DFT results

r²SCAN+rVV10 run on LiRbSb2Cl8 (P-1) finished: cell volume V = 347.3 Å³, number of atoms in the cell = 12, volume per atom = 28.94 Å³
MACE-MPA-0 (machine-learned potential) run on CsRbLi4I6 (C2/m) finished: cell volume V = 903.0 Å³, number of atoms in the cell = 24
r2SCAN run on Zr2IrPt5 (Pbam) finished: cell volume V (16 atoms) = 257.6 Å³
r²SCAN+rVV10 run on Sn2AgSe4 (Fd-3m) finished: cell volume V = 1471 Å³, number of formula units Z = 8, volume per atom = 26.27 Å³
LDA run on TiP-type ZrAs finished: cell volume V (8 atoms) = 157.6 Å³
r2SCAN run on Ga2Pt2Mg3Sr (P3m1) finished: cell volume V (8 atoms) = 170.1 Å³
PET-MAD-S 1.6 (machine-learned potential) run on Ag2SiSe3 (Cm) finished: cell volume V = 294.5 Å³, number of atoms in the cell = 12
PET-OMat-S (machine-learned potential) run on CaMgAgN (F-43m) finished: cell volume V (Z = 4) = 284.1 Å³
r2SCAN run on NbCuO3F (P-1) finished: cell volume V (Z = 2) = 138.7 Å³
r²SCAN+D3(BJ) run on ZrTi2Se4Te2 (P-3m1) finished: cell volume V (Z = 1) = 225.4 Å³
PBE run on CdZnO2 (P4/mmm) finished: cell volume V = 48.59 Å³, number of formula units Z = 1
PET-OMat-S (machine-learned potential) run on trigonal Te finished: cell volume V = 105.5 Å³, number of atoms in the cell = 3
SevenNet-0 (machine-learned potential) run on Sc7InO12 (Pm) finished: cell volume V = 215.8 Å³, number of formula units Z = 1
PBE run on Ni4La2Si3Ge (Amm2) finished: cell volume V (20 atoms) = 337.7 Å³, volume per atom = 16.89 Å³
r2SCAN run on TiZnBi (I4/mmm) finished: cell volume V = 245.2 Å³, number of atoms in the cell = 12
r2SCAN run on AlBe2F7 (C2/m) finished: cell volume V = 553.2 Å³, number of atoms in the cell = 40
r2SCAN run on Ga2CuNiCa (I-4m2) finished: cell volume V (10 atoms) = 171.6 Å³
MACE-MPA-0 (machine-learned potential) run on antiperovskite Sr3PbO (Pm-3m) finished: cell volume V = 139.8 Å³, number of atoms in the cell = 5
HSE06 run on Mg4SSe2Te (Ama2) finished: cell volume V = 863.4 Å³, number of formula units Z = 4
LDA run on AlKSiS4 (I-4) finished: cell volume V (Z = 2) = 323.8 Å³, volume per atom = 23.13 Å³
r²SCAN+rVV10 run on Y2Sr5O8 (Cmcm) finished: cell volume V (Z = 4) = 954.6 Å³
PBEsol run on VSi2 (I4/mmm) finished: cell volume V (Z = 2) = 75.00 Å³, volume per atom = 12.50 Å³
LDA run on CuV2Se4 (Fd-3m) (remark: not the ground state) finished: cell volume V = 1041 Å³, number of formula units Z = 8
PBEsol run on TiZrPb2O6 (P4/mmm) finished: cell volume V (10 atoms) = 131.0 Å³